With r2SCAN and r2SCAN+rVV10, we obtain for Cu₂MgSiTe₄ [I4̄2m] (remark: signs depend on the cell's orientation) an EO coefficient r63 of 5.13 pm/V and an EO coefficient r41 of 4.98 pm/V.

Calculations on AgAuTlBiCl6 [R3] with AM05 yield a heat of formation of -0.61 eV/atom.

Calculations on perovskite rubidium trifluoromanganate with HSE06 yield a calculated band-gap energy of 5.48 eV.

Calculations on SiN₂ [Pa3̄] (-2.4% uniaxial strain along [001]) with HSE12 yield a calculated band-gap energy of 7.44 eV.

With r2SCAN+rVV10 with HSE06 band edges, we obtain for the Asᵢ defect in α-germanium(II) telluride a number of unpaired electrons per defect of charge 0 of 1 and a number of unpaired electrons per defect of charge -1 of 0.00.

With r²SCAN, we obtain for Ba₂Pt₂Sn [Immm] an ε″ (interband, 3 eV) of 8.0 and an ε″ (interband, 5 eV) of 7.2.

Calculations on LaInF₆ [Fm3̄m] with SevenNet-l3i5 (machine-learned potential) yield a lowest zone-center optical phonon frequency (negative if imaginary) of -42.26 cm⁻¹.

With r2SCAN with HSE06's shift, we obtain for amorphous Si50Al25P25 oxide (remark: a learned potential made the glass) a calculated Tauc optical gap of 7.18 eV and an index of refraction (n) for 633 nm light of 1.501.

Calculations on Li₂YbGeO₂S₂ [C2] with r²SCAN yield an average net Bader charge per Li atom of 0.89 e, an average net Bader charge per Yb atom of 1.60 e, an average net Bader charge per Ge atom of 1.90 e, an average net Bader charge per O atom of -1.43 e and an average net Bader charge per S atom of -1.21 e.

With r2SCAN + SOC, we obtain for 1T-SnSe2 [P-3m1] (remark: The undoped crystal's own electrons and holes change the coefficient by 10 μV/K or more up to 10¹⁸ per cm³ at 600 K and up to 10¹⁹ at 900 K, and the second set's often at heavier doping and lower temperature too. Those values, of which some even have their sign reversed, hang on the gap, and on giving electrons and holes the same relaxation time. r2SCAN usually makes a gap too narrow. HSE06 gives these bands a gap of 1.21 eV) a S (undoped, 600 K) of -400 μV K⁻¹ and a S (undoped, 900 K) of -297 μV K⁻¹.

With r2SCAN+rVV10, we obtain for Sr₂CaN [Immm] a volume scaling exponent of the magnetic moment of 1.35 and a bulk modulus −V(∂P/∂V) of 23.1 GPa.

Calculations on Ti2MoPt [Fm-3m] (on the lattice of Hf2MoPt) with HSE06 yield an electronic density of states near the Fermi level (within about 0.2 eV) of 0.225 states/eV per atom and a Fermi-surface average of v_F of 3.093 10⁵ m/s.